At the phonons alone in r²SCAN, at 300 K level, L12 ScAl3 (spin-orbit: if heavy) shows a phonon-limited resistivity at 300 K of 6.24 μΩ cm and a mean free path of electrons at 300 K in r2SCAN, with any correction for spin-orbit coupling of 22.6 nm.
At the phonons alone in r²SCAN, at 300 K level, K3Tc4O12 (P4/mmm, #123) (spin-orbit: if heavy) shows a phonon-limited resistivity at 300 K of 8.81 μΩ cm and a mean free path of electrons at 300 K in r2SCAN, with any correction for spin-orbit coupling of 14.2 nm.
According to phonons alone in PBEsol, with the spins held in order, at 300 K, Fe3AlSn2 (P6/mmm) has a phonon-limited resistivity at 300 K of 24.02 μΩ cm and a phonon-limited mean free path of electrons at 300 K of 10.4 nm.
At the phonons alone in r²SCAN, at 300 K level, Zr3BeB5 (P-62m, #189) (spin-orbit: if heavy) shows a phonon-limited resistivity at 300 K of 9.12 μΩ cm and a mean free path of electrons at 300 K in r2SCAN, with any correction for spin-orbit coupling of 18.4 nm.